Computed values

| Crystal | Symmetry | Method | Remark | Result |
|---|---|---|---|---|
| chalcopyrite magnesium silicon diphosphide | - | GGA-PBEsol | - | volume of the conventional unit cell 331.4 Å³; number of atoms in the cell 16 |
| LaAuO2 | R-3m, No. 166 | r²SCAN | - | volume of the conventional unit cell (hexagonal axes) 232.7 Å³; number of atoms in the cell 12 |
| zinc fluorozirconate | R-3, No. 148 | r²SCAN+D3(BJ) | - | volume of the conventional unit cell (hexagonal axes) 332.9 Å³; number of atoms in the cell 24 |
| Y3Zn | P4/mmm, No. 123 | GGA-PBEsol | - | volume of the conventional unit cell 106.0 Å³; number of formula units Z 1 |
| PbHgSe2 | P3m1, No. 156 | GGA-PBEsol | - | volume of the conventional unit cell 116.7 Å³; number of formula units Z 1 |
| FeIn3 | P42/mnm | GGA-PBEsol | - | volume of the conventional unit cell (16 atoms) 326.4 Å³ |
| iron platinum | Pm-3m, No. 221 | PET-OMat-S (machine-learned potential) | not the ground state | volume of the conventional unit cell 28.39 Å³; number of formula units Z 1 |
| CsCl-type caesium auride | - | PBE+D4 | - | volume of the conventional unit cell 80.30 Å³; number of formula units Z 1 |
| Mn4Al3GaGe4 | I4mm, No. 107 | HSE | doubtful | volume of the conventional unit cell 403.5 Å³; number of formula units Z 2 |
| MgYPd5P2 | P4/mmm, No. 123 | WC | - | volume of the conventional unit cell 140.6 Å³; number of atoms in the cell 9; volume per atom 15.62 Å³ |
| Mo3Al4 | I4/mmm, No. 139 | r²SCAN | - | volume of the conventional unit cell (Z = 2) 213.0 Å³; volume per atom 15.21 Å³ |
| NbMoW5 | Cm, No. 8 | PET-MAD-S 1.6 (machine-learned potential) | - | volume of the conventional unit cell (14 atoms) 226.7 Å³ |
| CoPd2 | Immm, No. 71 | GGA-PBEsol | - | volume of the conventional unit cell (6 atoms) 80.18 Å³ |
| Nd3Au3Sb4 | I-43d, No. 220 | r²SCAN+rVV10 | - | volume of the conventional unit cell (Z = 4) 1008 Å³ |
| In4SSeTe4 | Cm, No. 8 | rVV10 | - | volume of the conventional unit cell 604.9 Å³; number of formula units Z 2; volume per atom 30.24 Å³ |
| In3PAs2 | Immm, No. 71 | HSE | - | volume of the conventional unit cell (12 atoms) 264.8 Å³ |